Pt5RhTi6 in C2/m by DFT-r2SCAN -> total magnetic moment per atom 0.00 μ_B/atom
Y2Cl3I3 in P-6 by DFT-PBEsol -> static k value 11.3
Ag2SrGeSeS3 in P1, CB electrons by r²SCAN + SOC (remark: The undoped crystal's own electrons and holes change the coefficient by 10 μV/K or more up to 10¹⁸ per cm³ at 900 K, and the second set's often at heavier doping and lower temperature too. Those values hang on the gap, and on giving electrons and holes the same relaxation time. r2SCAN usually makes a gap too narrow. HSE06 gives these bands a gap of 1.25 eV) -> peak thermoelectric power factor per relaxation time at 300 K 5.8 ×10¹⁰ W/(m K² s), peak thermoelectric power factor per relaxation time at 600 K 18 ×10¹⁰ W/(m K² s), peak thermoelectric power factor per relaxation time at 900 K 28 ×10¹⁰ W/(m K² s)
KBS2 in R-3c by DFT-r2SCAN -> band center of the strongest IR absorption 881 cm^-1, absolute infrared intensity of the most intense band 1079 km/mol, total integrated IR intensity 1417 km/mol, highest polar longitudinal optical phonon frequency 930 cm^-1
Pb2O3 in Cmcm, holes by HSE06 + SOC -> Seebeck coefficient at 900 K and a carrier concentration of 1e+18 cm⁻³ 822 uV/K, Seebeck coefficient at 900 K and a carrier concentration of 1e+19 cm⁻³ 624 uV/K, Seebeck coefficient at 900 K and a carrier concentration of 1e+20 cm⁻³ 426 uV/K, Seebeck coefficient at 900 K and a carrier concentration of 1e+21 cm⁻³ 235 uV/K
PbSO4 in Pnma by DFT-r2SCAN -> formation energy from the elements -1.55 eV per atom; vs measured: formation enthalpy = -919.94 kJ/mol (anglesite, 298 K)
LiAu7 in I4/mmm by DFT-PBEsol -> formation energy from the elements -0.18 eV per atom
MgIn3 in I4/mmm by DFT-PBEsol (remark: without LO-TO splitting) -> maximum zone-center phonon frequency (no LO-TO splitting) 166 cm^-1
Ga3PdRh4 in P4/mmm by DFT-r2SCAN -> number of electrons in occupied 4d states per Rh atom 8.4, occupied Rh 4d band centre relative to E_F -2.61 eV, number of electrons in occupied 4d states per Pd atom 9.2, occupied Pd 4d band centre relative to E_F -2.88 eV, number of electrons in occupied 4s states per Ga atom 1.0, occupied Ga 4s band centre relative to E_F -7.50 eV
ScTi5In6 in Immm by DFT-r2SCAN -> average Bader volume of Sc 12.6 Å³, average Bader volume of Ti 14.3 Å³, average Bader volume of In 25.5 Å³
VTi2GeSi5 in C2 by DFT-PBEsol -> lowest q = 0 optical phonon frequency ν_opt (minus sign if imaginary) 123.7 cm^-1, electron-phonon coupling constant λ 0.227, average distance an electron travels between collisions at 300 K 13.43 nm
CeYO2Te in I4mm by DFT-r2SCAN -> average Bader volume of Ce 19.1 Å³, average Bader volume of Y 14.3 Å³, average Bader volume of O 13.3 Å³, average Bader volume of Te 41.7 Å³
PdHf2N in P6_3/mmc by DFT-PBEsol -> average volume per atom 14.9 Å3/atom
LaPdSbO6 in P312, Zr on La's site by DFT-HSE06 -> donor level (+1/0) above E_v 2.26 eV, donor level (+1/0) below E_c 1.29 eV
NiZrSc in Cm by DFT-r2SCAN -> calculated band-gap energy 0.00 eV
BiCsSiS4 in P2_1/c by r²SCAN+rVV10 -> V_zz(Cs) 5.81 ×10²¹ V/m², EFG asymmetry parameter η at the Cs site 0.27, magnitude of the Cs quadrupole coupling constant 0.482 MHz, max. NQR freq. (Cs) 0.102 MHz, V_zz(Bi) 8.86 ×10²¹ V/m², EFG asymmetry parameter η at the Bi site 0.05
BiYSe3 in P2_1/m by DFT-HSE06 -> calculated band-gap energy 1.92 eV
Pd5S2 (001) surface in C2/c, t_film = 13.4 Å by DFT-HSE06 -> WF 5.18 eV
AuAgN4Te2 in P-1 by rVV10 -> formation energy from the elements 0.05 eV per atom
Cu6As4S9 in P1, S vacancy, site 1a at 0.25 0.49 1.01, in the growth that favours it most by r²SCAN with HSE06 band edges (remark: further charges may be stable) -> ΔE_f(q = 0) with the Fermi energy at the VBM 1.13 eV
PaRb6O6 in R-3 by DFT-r2SCAN -> DOS(E_F) 0.76 per eV per atom
ordered Ta7W0.5Mo0.5 in P4/mmm by DFT-r2SCAN -> Ta–Mo nearest-neighbor distance 2.82 Å, d_NN(Ta–Ta) 2.82 Å, Ta–W nearest-neighbor distance 2.83 Å
RuCa3NaO6 in R-3c by DFT-r2SCAN -> rate of change of the band gap with pressure -4.9 meV/GPa, calculated hydrostatic deformation potential of the gap (dE_g/dlnV) 0.55 eV, calculated V(∂E_g^dir/∂V) 0.67 eV, volume dependence of the magnetic moment, ∂ln m/∂ln V 0.14, K 113 GPa
monoclinic As2Te3 by MS2 -> lattice parameter along the a axis 14.425 Å, cell parameter along the b axis 4.005 Å, unit cell dimension c 9.765 Å, unit-cell angle β 95.36 deg; vs measured: a = 14.4 Å (300 K, on the paper's own axes)
CsHI2 in I4/mcm, -0.5% uniaxial strain along [100] by DFT-HSE06 -> calculated band-gap energy 4.78 eV
Ga3CuAs2Te2 in P-4m2, calculated at 600 K by r²SCAN+rVV10 -> cutoff frequency for 50% of the phonon heat transport in 100 nm grains 59 cm^-1, cutoff frequency for 90% of the phonon heat transport in 100 nm grains 113 cm^-1
Cmc2_1 Y3GaO6(110) covered by P6_3/mmc NiSb(0001) by r²SCAN+rVV10 with HSE06 band edges (remark: this method failed a lab check: a barrier's change between two metals on one substrate) -> φ_Bn 1.80 eV, φ_Bp 3.63 eV
Ti2HfC in Cmmm by DFT-r2SCAN -> 450 nm reflectance 44 %, 550 nm reflectance 49 %, 633 nm reflectance 55 %, 650 nm reflectance 55 %
ScMgIr4 in F-43m by DFT-r2SCAN -> interband contribution to ε_2 at 3 eV 16, interband contribution to ε_2 at 5 eV 6.8
Ag9Ba in Cmmm by DFT-r2SCAN -> energy width of the hyperbolic regime 0.00 eV, chroma C* 4, lightness in CIE L*a*b* colour space 90, color coordinate a* -2, b* value 3, smallest eigenvalue of the plasma frequency tensor 4.58 eV
SnLa3N in R-3m by DFT-PBEsol -> calculated density 7.12 g/cm^3, E_compound − E_competing phases 30 meV per atom, density of states at the Fermi level 0.84 per eV per atom
Zr2AgTeO8 in C2/m by r²SCAN shifted to the HSE06 gap -> refractive index extrapolated to infinite wavelength 2.28, high-frequency dielectric constant 5.22, refractive index at 589 nm 3.03, optical birefringence (λ → ∞) 0.553, birefringence at a wavelength of 589 nm 2.044, direct absorption edge (α = 1 μm⁻¹) 2.25 eV